Within hybrid DFT (HSE06), hexagonal CaZnGe in P6$_3$/mmc is found to have a cell volume V (Z = 2) of 132.3 Å³.
Within r²SCAN+rVV10, monoclinic BaHS(BH$_4$) in Cm is found to have a unit cell volume (Z = 2) of 214.1 Å³.
Within DFT (r2SCAN), hexagonal MgRu$_2$Ir$_3$ in P-62m is found to have a unit-cell volume of 85.08 Å³ and a number of atoms in the cell of 6.
Within PET-OMat-S (machine-learned potential), trigonal CrZrHfN$_3$ in P3m1 is found to have a volume of the conventional unit cell of 64.82 Å³ and a number of formula units Z of 1.
tetragonal Ca$_2$PbSnF$_8$ in P4mm was studied in PBE+D3(BJ), where its cell volume (12 atoms) equals 184.9 Å³.
Within PET-OMAD-S (machine-learned potential), Ga4B3P7 in Cm is found to have a unit-cell volume of 446.3 Å³, a number of formula units Z of 2 and a volume per atom of 15.94 Å³.
tetragonal BaAl$_2$TiO$_6$ in P4/mmm was studied in DFT-PBEsol, where its unit cell volume (10 atoms) equals 102.0 Å³.
AlNbO4 in Imm2 was studied in DFT-PBEsol, where its conventional cell volume (Z = 2) equals 201.6 Å³.
monoclinic K$_3$Ag$_2$PuBr$_9$ in C2/m was studied in r²SCAN+U, where its volume of the unit cell (30 atoms) equals 1003 Å³.
Within DFT (r2SCAN), hexagonal Rh$_6$Sn$_3$B$_2$Bi$_2$ in P-62m is found to have a cell volume V (Z = 1) of 219.3 Å³.
rhombohedral K$_4$ZnAs$_2$ in R-3m was studied in SevenNet-0 (machine-learned potential), where its conventional cell volume (hexagonal axes, 21 atoms) equals 805.3 Å³.
tetragonal KLiPbN$_2$ in P-4m2 was studied in PET-MAD-S 1.6 (machine-learned potential), where its conventional cell volume (Z = 1) equals 93.41 Å³ and its volume per atom equals 18.68 Å³.
perovskite EuTiO$_3$ in Pm-3m was studied in r²SCAN+D3, where its conventional cell volume (Z = 1) equals 58.75 Å³.
monoclinic Ga$_4$Al$_2$P$_5$Sb in Pm was studied in GFN1-xTB (tight binding), where its volume of the unit cell equals 273.3 Å³, its number of atoms in the cell equals 12 and its volume per atom equals 22.77 Å³.
cubic Ge$_5$C$_3$ in P-43m was studied in SCAN, where its cell volume V (8 atoms) equals 115.4 Å³.
orthorhombic In$_2$ZrF$_6$ in Pnnm was studied in DFT-PBE, where its unit cell volume (Z = 2) equals 490.5 Å³.
Within PET-OMAD-S (machine-learned potential), rhombohedral ordered In$_{0.25}$Al$_{0.75}$P in R3m is found to have a unit-cell volume (hexagonal axes) of 518.8 Å³ and a number of atoms in the cell of 24.
tetragonal LuSc$_3$S$_4$F$_4$ in I4mm was studied in PBE0+SOC, where its unit-cell volume equals 339.0 Å³ and its number of atoms in the cell equals 24.
monoclinic Nb$_2$O$_5$ in C2/m was studied in DFT-PBEsol (remark: doubtful: a label or description may not fit the structure that was computed), where its cell volume equals 245.5 Å³, its number of formula units Z equals 2 and its volume per atom equals 17.53 Å³.
Within DFT (r2SCAN), monoclinic ZrPd$_2$NiSi$_4$ in Pm is found to have a cell volume V (8 atoms) of 119.0 Å³.
Within MACE-MPA-0 (machine-learned potential), Sc2MnC2 in C2/m is found to have a unit-cell volume of 264.4 Å³, a number of formula units Z of 4 and a volume per atom of 13.22 Å³.
Within DFT-PBE, monoclinic TiPtPd$_2$Ge$_2$ in P2/m is found to have a conventional cell volume (Z = 2) of 188.3 Å³ and a volume per atom of 15.69 Å³.
Within DFT (LDA), orthorhombic IrCuS$_4$ in Cmmm is found to have a conventional cell volume of 202.6 Å³ and a number of atoms in the cell of 12.
rhombohedral SrTeI$_6$ in R-3 was studied in DFT (r2SCAN), where its cell volume (hexagonal axes, 24 atoms) equals 1062 Å³ and its volume per atom equals 44.23 Å³.
tetragonal CrGa$_4$Ge in P4/mmm was studied in DFT (r2SCAN), where its volume of the unit cell (Z = 1) equals 113.4 Å³.
In2BiP in P-4m2 was studied in PET-OMat-S (machine-learned potential), where its cell volume V equals 131.5 Å³ and its number of formula units Z equals 1.
Within DFT (r2SCAN), triclinic Li$_2$Ca$_4$Si$_4$O$_{13}$ in P-1 is found to have a volume of the unit cell of 566.3 Å³ and a number of formula units Z of 2.
Within DFT (r2SCAN), orthorhombic Ti$_6$CuRhPt$_4$ in Fmmm is found to have a unit-cell volume (Z = 4) of 717.9 Å³.
trigonal NaGaSSe in P3m1 was studied in PBE+D3(BJ), where its volume of the conventional unit cell (Z = 2) equals 203.3 Å³.
InGaAl2Sb4 in I-4, #82 was studied in PET-MAD-S 1.6 (machine-learned potential), where its volume of the conventional unit cell equals 490.4 Å³ and its number of formula units Z equals 2.
Within DFT (r2SCAN), tetragonal TaPd$_8$ in I4/mmm is found to have a unit cell volume of 270.5 Å³ and a number of atoms in the cell of 18.
tetragonal SrAg$_2$PtGe in I4mm was studied in SG4, where its unit cell volume equals 205.8 Å³ and its number of atoms in the cell equals 10.